Q: What does r²SCAN+U give for manganese selenite (P2<sub>1</sub>/c)?
A: The cell volume is 600.0 Å³ and the number of atoms in the cell is 40.